First-principles data

| Compound | Symmetry | Method | Result |
|---|---|---|---|
| AgGaHg$_{2}$Te$_{4}$ | No. 121 | r2SCAN | volume of the unit cell 528.8 Å³; number of atoms in the cell 16 |
| YGa2 | Fd-3m | PBEsol | volume of the unit cell 453.9 Å³; number of formula units Z 8 |
| Ni$_{4}$Sn$_{3}$Ti | No. 139 | r2SCAN | unit-cell volume (Z = 2) 239.7 Å³; volume per atom 14.98 Å³ |
| W2Mo5 | C2/m | WC | volume of the unit cell (Z = 2) 218.3 Å³ |
| CaSc$_{2}$O$_{4}$ (calcium scandate) | No. 63 | PBE | unit-cell volume 338.2 Å³; number of formula units Z 4 |
| Ag$_{2}$AuCl$_{6}$K$_{3}$ | No. 12 | rev-vdW-DF2 | cell volume V (Z = 2) 886.6 Å³ |
| C$_{10}$H$_{8}$Br$_{2}$Cl$_{2}$Sb$_{2}$Pt | No. 2 | HSE06+D3(BJ) | unit cell volume (25 atoms) 355.5 Å³ |
| Li2Tl3NpSe6 | C2/m | r2SCAN+rVV10 | unit cell volume (Z = 2) 605.3 Å³; volume per atom 25.22 Å³ |
| SrCu2O2 | I41/amd | LDA | volume of the conventional unit cell (20 atoms) 276.0 Å³; volume per atom 13.80 Å³ |
| Hg5S2Se2Te | I-4m2 | HSE06 | cell volume V 582.2 Å³; number of formula units Z 2; volume per atom 29.11 Å³ |
| Mo$_{5}$Nb$_{6}$Ru | No. 71 | r2SCAN+D3(BJ)-ATM | unit-cell volume (Z = 2) 393.3 Å³; volume per atom 16.39 Å³ |
| LaPd$_{2}$Sb$_{2}$Zr | No. 164 | PBEsol | unit cell volume (6 atoms) 131.1 Å³ |
| Cu$_{2}$Na$_{3}$O$_{6}$Sb | No. 12 | r2SCAN+U | unit cell volume (Z = 2) 268.8 Å³ |
| Sc2W3O12 | P213 | r2SCAN | unit cell volume (Z = 4) 1324 Å³; volume per atom 19.47 Å³ |
| LuO$_{6}$OsSr$_{2}$ | No. 14 | r2SCAN | cell volume V (Z = 2) 269.0 Å³ |
| CNb$_{4}$PSb$_{2}$ | No. 164 | OFR2 | volume of the unit cell (8 atoms) 137.4 Å³; volume per atom 17.18 Å³ |
| Au4Pd4Ge | I4/mmm | r2SCAN+SOC | conventional cell volume (18 atoms) 290.6 Å³ |
| baddeleyite (zirconium dioxide) | - | r2SCAN | unit-cell volume 141.6 Å³; number of formula units Z 4 |
| In$_{2}$Ti$_{3}$Zn | No. 123 | LDA | unit cell volume (6 atoms) 100.3 Å³ |
| LBO (LiB3O5) | Pna21 | r2SCAN | unit-cell volume (Z = 4) 319.7 Å³ |
| In$_{5}$Mg$_{3}$Ni$_{4}$ | No. 215 | HISS | unit-cell volume 228.1 Å³; number of formula units Z 1 |
| Pt2Si | I4/mmm | vdW-DF-C09 | volume of the unit cell (Z = 2) 93.51 Å³ |
| Li$_{3}$PS$_{4}$ (lithium thiophosphate) | No. 215 | HSE06 | unit cell volume (8 atoms) 215.9 Å³ |
| Ga$_{2}$RhV | No. 4 | r2SCAN | unit cell volume 116.2 Å³; number of atoms in the cell 8; volume per atom 14.52 Å³ |
| body-centered cubic niobium | - | HSEsol | volume of the unit cell (2 atoms) 35.04 Å³ |
| IrLaP$_{2}$Ru | No. 129 | PET-OMAD-S (machine-learned potential) | unit cell volume (10 atoms) 166.9 Å³ |
| S$_{2}$Se$_{3}$TeW$_{3}$ | No. 8 | LDA | unit cell volume (Z = 2) 350.0 Å³ |
| AgF$_{6}$V | No. 148 | r2SCAN | cell volume (hexagonal axes, Z = 3) 328.3 Å³; volume per atom 13.68 Å³ |
| HfK$_{2}$O$_{6}$Re | No. 225 | r2SCAN+rVV10 | volume of the unit cell (40 atoms) 505.6 Å³; volume per atom 12.64 Å³ |
| SbTe$_{3}$Y$_{2}$ | No. 115 | r2SCAN+rVV10 | unit cell volume (6 atoms) 170.4 Å³ |
| GeInLa$_{2}$ | No. 38 | PET-OMat-S (machine-learned potential) | unit cell volume 240.2 Å³; number of atoms in the cell 8 |
| AlGaO$_{3}$ | No. 148 | LDA | unit cell volume (hexagonal axes, 30 atoms) 267.4 Å³ |